NH4MnPO4·H2O in No. 62 was studied in HSE06 hybrid DFT, where its clamped-ion dielectric permittivity ε(∞) equals 2.57, its refractive index n equals 1.60, its Δn equals 0.041, its reflectivity below the band gap equals 0.054 and its electronic polarizability αe equals 9.91 Å³ per formula unit.
Within r2SCAN meta-GGA, calcium substituting for aluminum complexed with the aluminum vacancy (Ca_Al–V_Al) in AlN (remark: Ca_Al–v_Al(+2) can rearrange into a lower defect; the host may rearrange around Ca_Al–v_Al(+2); Ca_Al–v_Al(+1) can rearrange into a lower defect; the host may rearrange around Ca_Al–v_Al(+1); Ca_Al–v_Al can rearrange into a lower defect) is found to have a (+2/+1) CTL above the VBM of 0.12 eV.
ZrGeO4 in C2/m was studied in r2SCAN meta-GGA, where its harmonic average of the effective mass of holes over crystal directions equals 2.457 m₀ and its median energy of optical excitations equals 9.361 eV.
Ti3MoC2Si2 in No. 25 was studied in SOGGA, where its mean density of states in a window of roughly ±0.2 eV centred on EF equals 0.518 states/eV per atom.
HgP2 in P63/mmc was studied in DFT (PBEsol), where its formation enthalpy equals 0.0 eV/atom.
Within HSE06 hybrid DFT, CsK2I3 in Immm is found to have a theoretical band gap of 4.9 eV.
Within HISS, neutral antisite arsenic on the nitrogen sublattice (As_N) (next to 1 Al and 3 Ga) in AlGa3N2As2 in No. 6 (32-atom host supercell) is found to have a mean density of states in a window of roughly ±0.4 eV centred on EF of 0.039 states/eV per atom.
CaV2O10P2 in No. 43 (for T = 600 K) was studied in r2SCAN+U, where its lattice thermal conductivity (kL) equals 2.3 W/m·K, its phonon thermal conductivity of the isotopically pure crystal equals 2.3 W/m·K, its phonon thermal conductivity κph in grains of size 100 nm equals 2.0 W/m·K, its thermal diffusivity α (lattice only) equals 0.70 mm²/s, its isochoric heat capacity per unit volume equals 3.25 MJ/(m³ K) and its specific-heat-weighted anharmonic phonon linewidth in percent of frequency equals 4.9.
B on Si's site next to P on Si's site in β-Si3N4 in P63/m was studied in r2SCAN meta-GGA, where its metastable (0/-1) CTL above the VBM equals 4.31 eV, its metastable (-1/-2) CTL above the VBM equals 3.19 eV and its metastable (-2/-3) CTL above the VBM equals 4.91 eV.
Within r2SCAN+U+rVV10, CuTl3Br9 in No. 9 is found to have a cell volume per atom of 33 Å^3/atom.
Within r2SCAN meta-GGA, Co12PrB6 in No. 166 is found to have a shear elastic modulus of 122 GPa, a Young's modulus of 307 GPa, a Poisson coefficient of 0.26, a density ρ of 8.03 g/cm3, a bulk modulus (K) of 212 GPa and an elastic anisotropy (universal index) of 0.14.
the ZnAg4Sc5(100) surface in No. 123 (outermost layer Zn (out of Ag4Zn), subsurface 5 Sc) was studied in r2SCAN meta-GGA, where its WF equals 3.7 eV.
PuCdRbTe3 in No. 63 was studied in r2SCAN+rVV10, where its formation enthalpy equals -1.2 eV/atom.
Within r2SCAN+U, the (10-10) surface of α-quartz BeF2 in P3121 is found to have a surface formation energy of 0.9 J m-2.
Within r2SCAN meta-GGA, Cd3ZnO4 in Cmmm is found to have a shear elastic modulus of 51.0 GPa, a Young's modulus of 137 GPa, a Poisson coefficient of 0.34, a density ρ of 7.90 g/cm3, a bulk modulus (K) of 140 GPa and an elastic anisotropy (universal index) of 0.23.
Within r2SCAN+rVV10, InI in Cmcm is found to have an elastic stiffness C11 of 30.1 GPa, an elastic stiffness C12 of 11.4 GPa, an elastic stiffness C13 of 18.8 GPa, an elastic stiffness C22 of 36.1 GPa, an elastic stiffness C23 of 8.4 GPa and an elastic stiffness C33 of 27.2 GPa.
Within HSE06 hybrid DFT, the (001) surface of Al2S3 in I41/amd (ending in 2 S over 2 Al, from the bulk band edges) is found to have a surface electron affinity (EA) of 3.9 eV.
Within r2SCAN meta-GGA, ZnPt3Ba4 in No. 25 is found to have a bare conduction-electron plasma energy Ep of 2.84 eV, a lowest bare plasma energy over all polarisations of 2.05 eV, a position of the lowest plasmon resonance of 6.61 eV, an αs (opaque sample) of 55 %, a visible transmittance T_vis at a film thickness of 10 nm of 34 % and a width of the energy range where the principal components of Re ε differ in sign of 0.00 eV.
P-3m1 nickel ditelluride (0001) deposited on I4/mmm strontium orthotitanate (001) was studied in r2SCAN+rVV10 (remark: this method failed a lab check: work of separation), where its work of interfacial separation equals 0.43 J m-2.
Within r2SCAN+rVV10, Hg3Tl2S4 in No. 15 is found to have a vibrational contribution to the free energy at 50 K of 21 meV/atom, a vibrational contribution to the free energy at 100 K of 12 meV/atom, a vibrational contribution to the free energy at 200 K of -20 meV/atom, a vibrational contribution to the free energy at 298 K of -63 meV/atom, a vibrational contribution to the free energy at 600 K of -239 meV/atom and a vibrational contribution to the free energy at 1000 K of -531 meV/atom.
Within r2SCAN meta-GGA, TiO(SeO4) in C2/c is found to have an elastic stiffness C46 of 24.3 GPa.
GaLi4Br5 in No. 87 was studied in PET-OMat-S (machine-learned potential), where its cell volume per atom equals 24 Å^3/atom.
the FeMnSi2O6(010) surface in No. 15 (outermost layer half a plane of Fe, subsurface 2 O, from the bulk band edges) was studied in HSE06 hybrid DFT, where its surface electron affinity (EA) equals 2.4 eV.
CsCdScSe3 in P21/m was studied in r2SCAN+rVV10, where its formation enthalpy equals -1.5 eV/atom.